Simulation summary

Calculations on orthorhombic Mn3Co2Ni7 in Pmmm (under 4 GPa) with MEAM (force field) yield a volume of 11.0 Å³ per atom. With r²SCAN, we obtain for tetragonal Cs2KOsO6 in P-42_1m (remark: the magnetic order is undecided) a largest atomic moment of 0.79 μB and a magnetisation of 0.06 T.